Simulation summary

r²SCAN gives La3 N1 Sn1 in P6_3/mmc, hexagonal a cell volume of 270.5 Å³, a number of formula units Z of 2 and a volume per atom of 27.05 Å³.
r²SCAN gives Hf1 Sb1 Sc1 in P4/nmm, tetragonal a unit cell volume of 136.9 Å³ and a number of formula units Z of 2.
r²SCAN predicts that Ca9 Fe2 N8 in C2/m, monoclinic has a unit cell volume of 651.7 Å³ and a number of formula units Z of 2.
PBEsol gives Ti in Im-3m a cell volume V (2 atoms) of 33.08 Å³ and a volume per atom of 16.54 Å³.
PBE predicts that Ni1 Si2 Ti1 in P4/mmm, tetragonal has a volume of the conventional unit cell of 51.39 Å³ and a number of atoms in the cell of 4.
rVV10 predicts that Cr1 S6 V2 in C2/m, monoclinic has a unit cell volume (18 atoms) of 324.4 Å³.
PBEsol gives ordered Sc0.75Al0.25N in C2/m, monoclinic a cell volume V (32 atoms) of 337.2 Å³ and a volume per atom of 10.54 Å³.
r²SCAN+U gives Mo2 O11 P2 in Pnma, orthorhombic a conventional cell volume of 850.2 Å³, a number of atoms in the cell of 60 and a volume per atom of 14.17 Å³.